First-principles data

r2SCAN predicts that Sr3Ni2Ge3 (space group Cmcm) has a Sr 4d partial density of states at the Fermi level per eV per Sr atom of 0.57, a Ni 3d partial density of states at the Fermi level per eV per Ni atom of 0.70, a Ge 4s partial density of states at the Fermi level per eV per Ge atom of 0.032 and a Ge 4p partial density of states at the Fermi level per eV per Ge atom of 0.69.
r2SCAN predicts that zirconium niobium carbide (ZrNbC2) (space group P4/mmm) has a Zr 4d partial density of states at the Fermi level per eV per Zr atom of 0.28, a Nb 4d partial density of states at the Fermi level per eV per Nb atom of 0.51 and a C 2p partial density of states at the Fermi level per eV per C atom of 0.17.
r2SCAN predicts that the Ti-Rh-Ga compound Ti3Rh4Ga (space group Pmma) has a Ti 3d partial density of states at the Fermi level per eV per Ti atom of 1.09, a Rh 4d partial density of states at the Fermi level per eV per Rh atom of 0.49, a Ga 4s partial density of states at the Fermi level per eV per Ga atom of 0.022 and a Ga 4p partial density of states at the Fermi level per eV per Ga atom of 0.21.